Calculated properties

r2SCAN predicts that Ti6ZnGa [P4/mmm] has a unit cell volume (Z = 1) of 129.3 Å³. r2SCAN+rVV10 gives silver bismuth ditelluride [R-3m, #166] a unit cell volume (hexagonal axes, 12 atoms) of 348.4 Å³. RPBE predicts that potassium orthotungstate [C2/m, #12] has a unit cell volume (28 atoms) of 588.3 Å³. MACE-MPA-0 (machine-learned potential) gives AlHf2Pt [Pmmm, #47] a unit cell volume (Z = 1) of 73.48 Å³. PET-OMat-S (machine-learned potential) predicts that Al3GaNb4Ru4Ti4 [P-43m, #215] has a unit cell volume of 252.4 Å³, a number of formula units Z of 1 and a volume per atom of 15.77 Å³. r2SCAN predicts that Pd4RhZn5 [P4/mmm, #123] has a unit cell volume (Z = 1) of 137.7 Å³. PET-OMAD-S (machine-learned potential) gives AlBIn6N2P6 [Imm2, #44] a unit cell volume of 644.6 Å³ and a number of formula units Z of 2. LDA predicts that IrRu2 [C2/c, #15] has a unit cell volume (Z = 4) of 159.9 Å³.